Calculated properties

VTi2SiC4 (P3m1) by r²SCAN+rVV10 → average DOS within approximately ±0.2 eV of the Fermi level 0.316 states/eV per atom
CuCd2GaSe4 (I-42m) by r²SCAN+rVV10 → bulk modulus K 62 GPa
HgBeTe2 (P-4m2) by r²SCAN+rVV10 → minimum beryllium–tellurium bond distance d_min 2.49 angstrom, minimum mercury–tellurium bond distance d_min 2.80 angstrom
CsTlSeO4 (I-4) by r²SCAN+rVV10 shifted to the HSE06 gap → zero-frequency electronic refractive index 1.64, ε_inf 2.70, n(589 nm) 1.67, optical anisotropy Δn in the long-wavelength limit 0.021, birefringence at 589 nm 0.022, Abbe number Vd 30
Hf4Zn3Ga (Pmm2) by r²SCAN → Hf 5d PDOS per atom integrated over occupied states 3.3, occupied Hf 5d band centre relative to EF -1.68 eV, Zn 3d PDOS per atom integrated over occupied states 9.9, occupied Zn 3d band centre relative to EF -7.32 eV, Ga 4s PDOS per atom integrated over occupied states 1.2, occupied Ga 4s band centre relative to EF -6.96 eV
La4Cu6MnS10 (P-1) by r²SCAN → hydrostatic pressure coefficient of the energy gap -3.5 meV/GPa, computed volume deformation potential of the band gap aV 0.27 eV, computed change in the smallest direct energy gap per unit volumetric strain -0.41 eV, normalized volume derivative of the magnetic moment, (V/M)(dM/dV) 0.06, bulk modulus of elasticity 78.0 GPa
FePt2Au (P4/mmm) by r²SCAN → magnetic moment per atom 1.02 μ_B/atom
MgAu2HF11 (P21/c) by r²SCAN+rVV10 → H quadrupolar coupling constant CQ (absolute value) 0.175 MHz, frequency of the uppermost H NQR line 0.132 MHz
AgBi3Te5 (C2/m) by r²SCAN+rVV10 shifted to the HSE06 gap → index of refraction for b-polarized light (589 nm) 5.51, index of refraction at 589 nm for light polarized 33° from the c-axis 5.25, refractive index at 589 nm in a direction 28° from the a axis 5.84
arsenic dioxide (Pnma), at 300 K by r²SCAN+rVV10 → lattice thermal conductivity (kL) 2.6 W/mK, isotopically pure κph 2.6 W/mK, lattice thermal conductivity κL for 100 nm grains 2.2 W/mK, lattice thermal diffusivity 1.2 mm²/s, CV 2.24 MJ/(m³ K), heat-capacity-weighted mean anharmonic linewidth relative to frequency (%) 2.5
half-Heusler HfCoSb by r²SCANh → elastic tensor component C33 314 GPa, elastic tensor component C44 84.1 GPa, elastic tensor component C66 84.1 GPa
Ba3Mg2Bi4 (C2/m) by HSE → computed electronic band gap 0.00 eV
Sc3MoRu4 (P4/mmm) by r²SCAN → formation energy -0.46 eV per atom
ZnInAlS4 (I-4), +1.5% biaxial strain in the (100) plane by GGA-PBEsol → lowest q = 0 optical phonon frequency ν_opt (minus sign if imaginary) 88.16 cm^-1, mean clamped-ion dielectric constant 5.795, zero-frequency electronic refractive index (directional average) 2.407
CsKNpCl6 (P-31c) by r²SCAN+rVV10 → formation energy -2.29 eV per atom
DyBiO3 (R3c) by HSE → formation energy -2.37 eV per atom
C4H12N6O3 (P-1) by r²SCAN+rVV10 → E_hull 258 meV/atom, E_coh 4.14 eV per atom, ρ 1.50 g/cc
LaYSeS (R3m) by r²SCAN → Vzz(Se) 0.68 ×10²¹ V/m², Se quadrupolar asymmetry parameter ηQ 0.00, Vzz(S) -0.22 ×10²¹ V/m², S quadrupolar asymmetry parameter ηQ 0.00, S quadrupolar coupling constant CQ (absolute value) 0.362 MHz, frequency of the uppermost S NQR line 0.181 MHz
LaYAg2Sn2 (P3m1) by r²SCAN → (ρλ)_max (worst transport axis) 192 ×10⁻¹⁶ Ω m²
potassium metaborate (R-3c) by HSE → a 12.779 angstrom, c lattice constant 7.441 angstrom; vs experiment: a = 12.79, c = 7.33 Å
largely disordered IrSc on amorphous Al2O3 with 7 O/nm² between them by r²SCAN (remark: a learned potential made the glass) → vacuum WF of the gate electrode with the dielectric removed 3.684 eV
FeV2O6 (P-1) by r²SCAN+U → bulk modulus K 92 GPa
MnIn2S2Se2 (P1) by r²SCAN → directionally averaged hole effective mass (harmonic mean) 0.430 m_0, maximum spin magnetic moment on a single atom 4.360 Bohr magnetons
Y3Ga3Si2 (Cmcm) by r²SCAN → elastic shear modulus 50.1 GPa, Young modulus 125 GPa, Poisson's ratio (μ) 0.25, ρ 5.30 g/cc, bulk modulus of elasticity 80.5 GPa, A^U 0.51